AgSrSbTe$_3$ (space group P2$_1$/m) by r²SCAN+rVV10 -> compression modulus 37 GPa